Simulation summary

With r2SCAN, we obtain for NbMnLaCaO$_6$ (Pc, No. 7) a unit cell volume of 255.0 Å³ and a number of atoms in the cell of 20.
Calculations on AgLaMgSi$_2$ (F222, No. 22) with SevenNet-0 (machine-learned potential) yield a volume of the unit cell (Z = 4) of 408.6 Å³.